DFT results

C4H4Cl2 (space group P-1), at 3 GPa
functional: TASK
remark: doubtful
hole mass (harmonic mean over directions): 3.094 m_e

Al2 Co1 Cu1 Rh2 Ti2 (space group P-4m2, #115)
functional: DFT-LDA
volume: 13.0 Å³/atom

Co1 Ge1 Ta1 (space group P4/nmm, #129), +0.75% uniaxial deformation along [001]
functional: r2SCAN meta-GGA
lowest optical phonon at the zone centre (negative if imaginary): 91.26 cm⁻¹

Bi4 F2 O1 Sr8 (space group I4/mmm, #139)
functional: r²SCAN+rVV10
energy above hull: 18 meV/atom
cohesive energy: 4.06 eV/atom
density: 5.95 g/cm³
formation energy with spin-orbit coupling: -2.015 eV/atom